Computed values

At the r²SCAN level, SnHf2N MAX phase in P63/mmc, hexagonal shows a states at the Fermi level per eV per atom of its element (Hf 5d) of 0.55, a states at the Fermi level per eV per atom of its element (Sn 5s) of 0.040, a states at the Fermi level per eV per atom of its element (Sn 5p) of 0.18 and a states at the Fermi level per eV per atom of its element (N 2p) of 0.10. At the r²SCAN level, D022 Al3Zr shows a states at the Fermi level per eV per atom of its element (Zr 4d) of 0.74 and a states at the Fermi level per eV per atom of its element (Al 3p) of 0.14. At the r²SCAN level, Hf4C2Sb in Cmcm, orthorhombic shows a states at the Fermi level per eV per atom of its element (Hf 5d) of 0.39, a states at the Fermi level per eV per atom of its element (C 2p) of 0.056, a states at the Fermi level per eV per atom of its element (Sb 5s) of 0.004 and a states at the Fermi level per eV per atom of its element (Sb 5p) of 0.040. At the r²SCAN level, Ti7As2S2 in Imm2, orthorhombic shows a states at the Fermi level per eV per atom of its element (Ti 3d) of 0.75, a states at the Fermi level per eV per atom of its element (As 4s) of 0.006, a states at the Fermi level per eV per atom of its element (As 4p) of 0.066 and a states at the Fermi level per eV per atom of its element (S 3p) of 0.034. According to r2SCAN+rVV10, UCdRb2Te4 in P2/m, monoclinic has a states at the Fermi level per eV per atom of its element (Cd 4d) of 0.002, a states at the Fermi level per eV per atom of its element (U 6d) of 0.054, a states at the Fermi level per eV per atom of its element (U 5f) of 1.58, a states at the Fermi level per eV per atom of its element (Te 5s) of 0.004 and a states at the Fermi level per eV per atom of its element (Te 5p) of 0.13. According to r²SCAN, Ag2Ni7La3 in R-3m, rhombohedral has a states at the Fermi level per eV per atom of its element (La 5d) of 0.54, a states at the Fermi level per eV per atom of its element (La 4f) of 0.065, a states at the Fermi level per eV per atom of its element (Ni 3d) of 0.47 and a states at the Fermi level per eV per atom of its element (Ag 4d) of 0.051. According to r²SCAN, ZnRh4Sc5 in P4/mmm, tetragonal has a states at the Fermi level per eV per atom of its element (Sc 3d) of 0.32, a states at the Fermi level per eV per atom of its element (Rh 4d) of 0.21 and a states at the Fermi level per eV per atom of its element (Zn 3d) of 0.011. At the r²SCAN level, AgY2 in Cmcm, orthorhombic shows a states at the Fermi level per eV per atom of its element (Y 4d) of 1.09 and a states at the Fermi level per eV per atom of its element (Ag 4d) of 0.063. According to r²SCAN, AlCu2Y in P63/mmc, hexagonal has a states at the Fermi level per eV per atom of its element (Y 4d) of 1.05, a states at the Fermi level per eV per atom of its element (Cu 3d) of 0.12 and a states at the Fermi level per eV per atom of its element (Al 3p) of 0.56. At the r²SCAN level, Pd3IrGe4 in Pm, monoclinic shows a states at the Fermi level per eV per atom of its element (Ir 5d) of 0.33, a states at the Fermi level per eV per atom of its element (Pd 4d) of 0.16, a states at the Fermi level per eV per atom of its element (Ge 4s) of 0.056 and a states at the Fermi level per eV per atom of its element (Ge 4p) of 0.19. At the r²SCAN level, InNiSr in C2/m, monoclinic shows a states at the Fermi level per eV per atom of its element (Sr 4d) of 0.30, a states at the Fermi level per eV per atom of its element (Ni 3d) of 0.63, a states at the Fermi level per eV per atom of its element (In 5s) of 0.037 and a states at the Fermi level per eV per atom of its element (In 5p) of 0.49. At the r²SCAN level, GdCoSi in P4/nmm shows a states at the Fermi level per eV per atom of its element (Gd 5d) of 0.69, a states at the Fermi level per eV per atom of its element (Gd 4f) of 0.029, a states at the Fermi level per eV per atom of its element (Co 3d) of 0.49 and a states at the Fermi level per eV per atom of its element (Si 3p) of 0.22. At the r²SCAN level, Co5MgLa2B2 in P4/mbm, tetragonal shows a states at the Fermi level per eV per atom of its element (La 5d) of 0.21, a states at the Fermi level per eV per atom of its element (La 4f) of 0.037, a states at the Fermi level per eV per atom of its element (Co 3d) of 0.31 and a states at the Fermi level per eV per atom of its element (B 2p) of 0.15. At the r²SCAN level, ZnNi2GdCa in Imm2, orthorhombic shows a states at the Fermi level per eV per atom of its element (Ca 3d) of 0.29, a states at the Fermi level per eV per atom of its element (Gd 5d) of 0.62, a states at the Fermi level per eV per atom of its element (Gd 4f) of 0.024, a states at the Fermi level per eV per atom of its element (Ni 3d) of 0.26 and a states at the Fermi level per eV per atom of its element (Zn 3d) of 0.008. According to r²SCAN, Rh5Ge7 in I4mm has a states at the Fermi level per eV per atom of its element (Rh 4d) of 0.46, a states at the Fermi level per eV per atom of its element (Ge 4s) of 0.084 and a states at the Fermi level per eV per atom of its element (Ge 4p) of 0.30. At the r²SCAN level, InPdIrMg in F-43m, cubic shows a states at the Fermi level per eV per atom of its element (Ir 5d) of 0.55, a states at the Fermi level per eV per atom of its element (Pd 4d) of 0.32, a states at the Fermi level per eV per atom of its element (In 5s) of 0.048 and a states at the Fermi level per eV per atom of its element (In 5p) of 0.32. According to r²SCAN, VW2Cr in P4/mmm has a states at the Fermi level per eV per atom of its element (V 3d) of 0.57, a states at the Fermi level per eV per atom of its element (W 5d) of 0.26 and a states at the Fermi level per eV per atom of its element (Cr 3d) of 0.40. According to r²SCAN, Tb3Se4 in I-43d, cubic has a states at the Fermi level per eV per atom of its element (Tb 5d) of 1.25 and a states at the Fermi level per eV per atom of its element (Se 4p) of 0.10. At the r²SCAN level, Ga2CuNi2 in P4/mbm, tetragonal shows a states at the Fermi level per eV per atom of its element (Ni 3d) of 0.60, a states at the Fermi level per eV per atom of its element (Cu 3d) of 0.093, a states at the Fermi level per eV per atom of its element (Ga 4s) of 0.030 and a states at the Fermi level per eV per atom of its element (Ga 4p) of 0.27. At the r²SCAN level, Cu3ScSi2 in Immm, orthorhombic shows a states at the Fermi level per eV per atom of its element (Sc 3d) of 0.57, a states at the Fermi level per eV per atom of its element (Cu 3d) of 0.10 and a states at the Fermi level per eV per atom of its element (Si 3p) of 0.28. According to r2SCAN+rVV10, RbAuTe in P63/mmc has a states at the Fermi level per eV per atom of its element (Au 5d) of 0.016, a states at the Fermi level per eV per atom of its element (Te 5s) of 0.00 and a states at the Fermi level per eV per atom of its element (Te 5p) of 0.039. According to r²SCAN, ordered Hf0.5Zr0.5Ge2 in Amm2, orthorhombic has a states at the Fermi level per eV per atom of its element (Hf 5d) of 0.35, a states at the Fermi level per eV per atom of its element (Zr 4d) of 0.40, a states at the Fermi level per eV per atom of its element (Ge 4s) of 0.052 and a states at the Fermi level per eV per atom of its element (Ge 4p) of 0.14. At the r²SCAN level, Cu4Sb in I4/m, tetragonal shows a states at the Fermi level per eV per atom of its element (Cu 3d) of 0.083, a states at the Fermi level per eV per atom of its element (Sb 5s) of 0.083 and a states at the Fermi level per eV per atom of its element (Sb 5p) of 0.41. According to r²SCAN, InCo2La6 in C2/m, monoclinic has a states at the Fermi level per eV per atom of its element (La 5d) of 0.58, a states at the Fermi level per eV per atom of its element (La 4f) of 0.081, a states at the Fermi level per eV per atom of its element (Co 3d) of 0.39, a states at the Fermi level per eV per atom of its element (In 5s) of 0.019 and a states at the Fermi level per eV per atom of its element (In 5p) of 0.53.